According to r2SCAN with HSE06 band edges, Mg on Si's site in Cu2MgSiSe4 [Pmn21] (in the growth that favours it most) has a formation energy with Fermi level at valence band top (charge 0) of 2.65 eV, a formation energy with Fermi level at valence band top (charge -1) of 2.75 eV and a formation energy with Fermi level at valence band top (charge -2) of 3.23 eV.
According to r2SCAN+rVV10 with HSE06 band edges, Pd vacancy in PdSe2 [P21/c] (in the growth that favours it most) (remark: further charges may be stable) has a formation energy with Fermi level at valence band top (charge -2) of 2.35 eV.
At the r2SCAN with HSE06 band edges level, Eu on Ba's site in BaAl4S7 [Pmn21] (in the growth that favours it most) (remark: further charges may be stable) shows a formation energy with Fermi level at valence band top (charge 0) of 0.50 eV and a formation energy with Fermi level at valence band top (charge -1) of 4.90 eV.
According to r2SCAN+rVV10 with HSE06 band edges, Li replacing Zn in CaZn$_{2}$Sb$_{2}$ [#164] (growth conditions most conducive to defect formation) (remark: Its formation energy is below zero at every Fermi level, so either the crystal takes up this defect in bulk, or a competing phase that would limit it isn't listed) has a formation energy with Fermi level at valence band top (charge 0) of -0.13 eV and a formation energy with Fermi level at valence band top (charge -1) of -0.12 eV.
According to r2SCAN with HSE06 band edges, Cl replacing O in scheelite-type DyNbO$_{4}$ (growth conditions most conducive to defect formation) has a formation energy with Fermi level at valence band top (charge 0) of 2.40 eV and a formation energy with Fermi level at valence band top (charge -1) of 6.81 eV.
According to r2SCAN+rVV10 with HSE06 band edges, F replacing Cl in Au(SeO$_{3}$)Cl [#2] (2i site, fractional coordinates 0.27, 0.2, 0.43, in equilibrium with the competing phases the host would decompose into) has a formation energy with Fermi level at valence band top (charge 0) of 0.36 eV.
According to r2SCAN+rVV10 with HSE06 band edges, the O self-interstitial in Bi$_{2}$OS$_{2}$ [#129] (growth conditions most conducive to defect formation) has a formation energy with Fermi level at valence band top (charge -2) of 3.52 eV.
According to r2SCAN with HSE06 band edges, Al replacing Zn in MgZn$_{2}$N$_{2}$ [#164] (in equilibrium with the competing phases the host would decompose into) has a formation energy with Fermi level at valence band top (charge 0) of 0.81 eV.
At the r2SCAN with HSE06 band edges level, F vacancy in BiB2O4F [P32] (in the growth that favours it most) (remark: further charges may be stable) shows a formation energy with Fermi level at valence band top (charge +1) of -2.74 eV.
At the r2SCAN with HSE06 band edges level, N replacing O in LaCuOS [#129] (growth conditions most conducive to defect formation) shows a formation energy with Fermi level at valence band top (charge +1) of 4.00 eV, a formation energy with Fermi level at valence band top (charge 0) of 3.62 eV and a formation energy with Fermi level at valence band top (charge -1) of 3.66 eV.
According to r2SCAN with HSE06 band edges, interstitial H in Ba10Bi7Sb3O30 [P-1] (in the growth that favours it most) (remark: further charges may be stable) has a formation energy with Fermi level at valence band top (charge -1) of 2.29 eV.
According to r2SCAN+rVV10 with HSE06 band edges, O on As's site in BaGe2As2 [P42mc] (in the growth that favours it most) has a formation energy with Fermi level at valence band top (charge +1) of 1.54 eV, a formation energy with Fermi level at valence band top (charge 0) of 2.21 eV and a formation energy with Fermi level at valence band top (charge -1) of 2.40 eV.